Task: estimate the rev-vdW-DF2 result for Hf3Pd2Sn3 (space group P-62m).
Answer: electronic density of states near the Fermi level (within about 0.2 eV) 0.541 states/eV per atom

Task: estimate the r²SCAN result for La2Ni3ZnSb4 (space group P-4m2, No. 115) (+0.5% strain applied along the [110] axis) (remark: doubtful: the average over energy may be far from the value at the Fermi level itself, and can even change the other way).
Answer: electronic density of states near the Fermi level (within about 0.2 eV) 0.370 states/eV per atom